First-principles data

Q: What does r²SCAN give for amorphous W$_4$Ni alloy (remark: a learned potential made the glass; some cells are partly ordered)?
A: The Kubo–Greenwood electrical resistivity at room temperature is 138 μΩ cm.

Task: estimate the r²SCAN result for amorphous Zr-Cu alloy (24 at.% Cu, balance Zr) (remark: a learned potential made the glass).
Answer: Kubo–Greenwood electrical resistivity at room temperature 156 μΩ cm

Q: What does r²SCAN give for amorphous Ti-Zr-B-Si alloy (27 at.% Zr, 20 at.% B and 16 at.% Si, balance Ti) (remark: a learned potential made the glass)?
A: The Kubo–Greenwood electrical resistivity at room temperature is 215 μΩ cm.

Q: What does r²SCAN give for amorphous W-B-Nb alloy (31 at.% B and 12 at.% Nb, balance W) (remark: a learned potential made the glass)?
A: The Kubo–Greenwood electrical resistivity at room temperature is 171 μΩ cm.